First-principles data

monoclinic AgAuBaGeSe$_4$ (C2, no. 5) by r²SCAN + spin-orbit coupling (remark: The undoped crystal's own electrons and holes change the coefficient by 10 μV/K or more up to 10¹⁸ per cm³ at 600 K and up to 10¹⁹ at 900 K, and the second set's often at heavier doping and lower temperature too. Those values hang on the gap, and on giving electrons and holes the same relaxation time. r2SCAN usually makes a gap too narrow. HSE06 gives these bands a gap of 0.81 eV) => undoped Seebeck coefficient with scattering by density of states (300 K) 204 μV/K, undoped Seebeck coefficient with scattering by density of states (600 K) 122 μV/K, undoped Seebeck coefficient with scattering by density of states (900 K) 114 μV/K